First-principles data

Na3Ag3As2 (space group R-3m) / hybrid DFT (HSE06) / volume of the conventional unit cell (hexagonal axes, Z = 3): 571.3 Å³
rhombohedral copper tantalum oxide CuTaO<sub>3</sub> (space group R-3c) / PW91 / volume of the conventional unit cell (hexagonal axes): 338.4 Å³ / number of atoms in the cell: 30
MgZn3SSe3 (space group P3m1) / r²SCAN+D4 / volume of the conventional unit cell: 180.3 Å³ / number of formula units Z: 1
orthorhombic intermetallic BaSrMg<sub>10</sub> (space group Pmmm) / DFT (r2SCAN) / volume of the conventional unit cell: 342.8 Å³ / number of formula units Z: 1
cubic iron titanium silicide Fe<sub>4</sub>Ti<sub>3</sub>Si (space group Im-3m) / DFT (PBEsol) / volume of the conventional unit cell: 187.7 Å³ / number of formula units Z: 2 / volume per atom: 11.73 Å³
monoclinic Bi<sub>4</sub>SnSiO<sub>10</sub> (space group Cm) / DFT (r2SCAN) / volume of the conventional unit cell (32 atoms): 481.9 Å³ / volume per atom: 15.06 Å³
Gd2O3 (space group P63/mmc) / DFT (r2SCAN) / volume of the conventional unit cell: 160.2 Å³ / number of atoms in the cell: 10 / volume per atom: 16.02 Å³
Tl3BiSe4 (space group I4/mmm) / DFT (r2SCAN) / volume of the conventional unit cell (16 atoms): 453.5 Å³ / volume per atom: 28.35 Å³
NbMo2C2O2 (space group P-3m1) / DFT (r2SCAN) / volume of the conventional unit cell: 78.75 Å³ / number of atoms in the cell: 7 / volume per atom: 11.25 Å³
ZnSnBrF3 (space group R3m) / optB86b-vdW / volume of the conventional unit cell (hexagonal axes, Z = 3): 443.7 Å³
tetragonal lanthanum scandium rhodium arsenide La<sub>2</sub>ScRh<sub>3</sub>As<sub>4</sub> (space group P-4m2) / DFT (r2SCAN) / volume of the conventional unit cell (Z = 1): 197.3 Å³ / volume per atom: 19.73 Å³
KRb3SeTe (space group R3m) / MACE-MPA-0 (machine-learned potential) / volume of the conventional unit cell (hexagonal axes): 856.0 Å³ / number of formula units Z: 3 / volume per atom: 47.56 Å³